formula; space group; functional; cell volume V [Å³]; number of formula units Z
MgFe6As4; P-6m2; PET-OMat-S (machine-learned potential); 144.0; 1